Tl2SiS3 in P-1, Pb_Tl defect, Wyckoff position 2i (0.31, 0.26, 0.61)
functional: r²SCAN+rVV10 with HSE06 band edges
E_ZPL (hole capture, initial charge 0): 2.18 eV
lattice relaxation energy for hole capture by the 0 charge state: 0.49 eV
mean phonon energy E_ph for capture of a hole by the 0 charge state: 19 meV
lower limit on the Huang–Rhys factor for hole capture by a center of charge 0: 25.4
classical hole capture barrier (q = 0): 1.47 eV
PL peak position for radiative hole capture by the 0 charge state: 1.69 eV

ordered W0.5Mo0.5Se2 in Cmm2, Ni_W defect
functional: r²SCAN+rVV10 with HSE06 band edges
remark: further charges may be stable
zero-phonon line energy E_ZPL for capture of an electron by the defect with charge 0: 1.06 eV
reorganisation energy λ for electron capture by a centre of charge 0: 0.19 eV
mean energy of the phonons coupled to electron capture by a center of charge 0: 11 meV
S (Huang–Rhys, lower bound) for e⁻ capture at q = 0: 16.6
classical NMP barrier (e⁻ capture, initial charge state 0): 0.99 eV
peak emission energy E_em for electron capture at charge 0 (if radiative): 0.87 eV

BeCN2 in I-4m2, O_N defect
functional: r²SCAN with HSE06 band edges
E_ZPL (hole capture, initial charge 0): 2.53 eV
classical hole capture barrier (q = 0): 0.02 eV

ZnAlAsS in R3m, F_S defect
functional: r²SCAN with HSE06 band edges
E_ZPL (hole capture, initial charge -1): 1.23 eV
lattice relaxation energy for hole capture by the -1 charge state: 0.73 eV
mean phonon energy E_ph for capture of a hole by the -1 charge state: 21 meV
classical hole capture barrier (q = -1): 0.09 eV
PL peak position for radiative hole capture by the -1 charge state: 0.50 eV
emission FWHM at 300 K for hole capture in charge state -1: 0.47 eV

ZnIn2TeSe3 in P1, Li_Zn defect
functional: r²SCAN+rVV10 with HSE06 band edges
remark: further charges may be stable
zero-phonon line energy E_ZPL for capture of an electron by the defect with charge 0: 1.46 eV

beta-Si3N4 in P6_3/m, Na_Si defect
functional: HSE
zero-phonon line energy E_ZPL for capture of an electron by the defect with charge -2: 3.36 eV
reorganisation energy λ for electron capture by a centre of charge -2: 1.18 eV
peak emission energy E_em for electron capture at charge -2 (if radiative): 2.18 eV
emission bandwidth at 300 K for electron capture by a center of charge -2: 0.77 eV

SrGaAlS4 in P4/nbm, Mg on Al's site
functional: r²SCAN with HSE06 band edges
remark: further charges may be stable
zero-phonon line energy E_ZPL for capture of an electron by the defect with charge 0: 2.79 eV
reorganisation energy λ for electron capture by a centre of charge 0: 0.69 eV
mean energy of the phonons coupled to electron capture by a center of charge 0: 30 meV
S (Huang–Rhys, lower bound) for e⁻ capture at q = 0: 23.1
classical NMP barrier (e⁻ capture, initial charge state 0): 1.59 eV
peak emission energy E_em for electron capture at charge 0 (if radiative): 2.10 eV

MgSO4·H2O in C2/c, O_i defect
functional: r²SCAN with HSE06 band edges
zero-phonon line energy E_ZPL for capture of an electron by the defect with charge 0: 3.98 eV
reorganisation energy λ for electron capture by a centre of charge 0: 4.52 eV